Calculated properties

When triclinic Cs2F12RbV3 (P-1, No. 2) is calculated with r²SCAN+U, the elastic stiffness constant C24 is -6.2 GPa, the elastic stiffness constant C25 is -1.8 GPa, the elastic stiffness constant C26 is 11.2 GPa, the elastic stiffness constant C34 is -6.7 GPa, the elastic stiffness constant C35 is 9.8 GPa and the elastic stiffness constant C36 is 1.1 GPa. We ran r²SCAN+rVV10 on rhombohedral Cs4DyPr3S8 (R-3m, No. 166) and found that its electron DOS mass mde is 0.89 m_0, its conduction band effective density of states Nc at 300 K is 2.1e+19 cm⁻³, its energy separation between the two lowest conduction bands is 0.01 eV, its mh is 1.0 m_0, its DOS effective mass m*_DOS (holes) is 2.0 m_0 and its effective density of states in the valence band at 300 K is 7e+19 cm⁻³. We ran r2SCAN meta-GGA on CoRh2Se6 (C2/m) and found that its d ln μ/d ln V of the magnetic moment μ is 4.17 and its K is 93.9 GPa. When NaF(001) (rock salt type) covered by Mg(0001) is calculated with r²SCAN+rVV10 (remark: this method failed a lab check: a work of adhesion's change between two substrates), the ideal work of separation is 0.260 J/m², the work of adhesion (capped at twice the metal surface energy) is 0.255 J/m² and the contact angle is 128 deg. We ran r2SCAN meta-GGA on monoclinic AgO7P2Sr (P2_1/c, No. 14) and found that its principal component of the electric field gradient at the silver site is -8.50 ×10²¹ V/m², its Ag quadrupolar asymmetry parameter ηQ is 0.14, its principal component of the electric field gradient at the strontium site is 1.87 ×10²¹ V/m², its Sr quadrupolar asymmetry parameter ηQ is 0.58, its magnitude of the Sr quadrupole coupling constant is 13.8 MHz and its highest zero-field quadrupole resonance frequency of the Sr nuclei is 2.23 MHz. When BaPdZn2Ga (P4/mmm) is calculated with r2SCAN meta-GGA, the principal component of the electric field gradient at the gallium site is -16.2 ×10²¹ V/m², the Ga quadrupolar asymmetry parameter ηQ is 0.00, the magnitude of the Ga quadrupole coupling constant is 67.0 MHz and the highest zero-field quadrupole resonance frequency of the Ga nuclei is 33.5 MHz. We ran r2SCAN meta-GGA on orthorhombic AuS3ScSn (Cmcm, No. 63) (remark: without LO-TO splitting) and found that its highest optical phonon frequency at Γ is 354 cm-1. We ran r²SCAN with HSE06 band edges on a titanium vacancy defect (Vac(Ti)) in triclinic Ca4N4Ti (P-1, No. 2) and found that its PL band width W(300 K) for electron capture by the +2 state is 0.42 eV.